[r2SCAN+rVV10] Sr2CeNpAs4 (strontium cerium neptunium arsenide) [P2/m, no. 10]: E_hull = 2 meV per atom, cohesive energy (E_coh) = 4.60 eV per atom, volumetric mass density = 6.30 g cm⁻³, heat of formation with spin-orbit effects included = -1.428 eV per atom
[DFT (r2SCAN)] Ce2HfSe5 (cerium hafnium selenide) [Pnma, no. 62]: E_hull = 0.0 meV per atom, cohesive energy (E_coh) = 5.35 eV per atom, volumetric mass density = 7.18 g cm⁻³, heat of formation with spin-orbit effects included = -1.974 eV per atom
[r2SCAN+rVV10] NaInGe2Cl8 [P-1, no. 2]: E_hull = 40 meV per atom, cohesive energy (E_coh) = 3.15 eV per atom, volumetric mass density = 2.99 g cm⁻³
[r2SCAN+rVV10] Sr2CaSnS4 (strontium calcium tin sulfide) [P2/m, no. 10]: E_hull = 57 meV per atom, cohesive energy (E_coh) = 4.68 eV per atom, volumetric mass density = 3.75 g cm⁻³, heat of formation with spin-orbit effects included = -1.939 eV per atom
[DFT (r2SCAN)] SrCaAuP (strontium calcium gold phosphide) [F-43m, no. 216]: E_hull = 124 meV per atom, cohesive energy (E_coh) = 3.69 eV per atom, volumetric mass density = 6.00 g cm⁻³, heat of formation with spin-orbit effects included = -1.000 eV per atom
[DFT (r2SCAN)] Y4C2O [Imma, no. 74]: E_hull = 40 meV per atom, cohesive energy (E_coh) = 6.19 eV per atom, volumetric mass density = 5.12 g cm⁻³
[r2SCAN+rVV10] KNaNp2Br8 [P-1]: E_hull = 88 meV per atom, cohesive energy (E_coh) = 3.84 eV per atom, volumetric mass density = 4.61 g cm⁻³, heat of formation with spin-orbit effects included = -1.816 eV per atom
[r2SCAN+rVV10] zinc-blende ZnPo: E_hull = 0.0 meV per atom, cohesive energy (E_coh) = 2.34 eV per atom, volumetric mass density = 7.33 g cm⁻³, heat of formation with spin-orbit effects included = -0.175 eV per atom [expt.: density 7.2 g/cm³ (sphalerite)]
[r2SCAN+U] TlNpBr5 [C2/c]: E_hull = 44 meV per atom, volumetric mass density = 5.06 g cm⁻³
[DFT (r2SCAN)] Mg4TiN4 [P-1]: E_hull = 34 meV per atom, cohesive energy (E_coh) = 4.58 eV per atom, volumetric mass density = 3.13 g cm⁻³
[r2SCAN+rVV10] C9H11IO3 [P-1, no. 2]: E_hull = 197 meV per atom, cohesive energy (E_coh) = 4.66 eV per atom, volumetric mass density = 2.07 g cm⁻³, heat of formation with spin-orbit effects included = -0.279 eV per atom
[r2SCAN+U] V2SbO6 [P4_2nm, no. 102]: E_hull = 0.0 meV per atom, volumetric mass density = 5.57 g cm⁻³, heat of formation with spin-orbit effects included = -2.214 eV per atom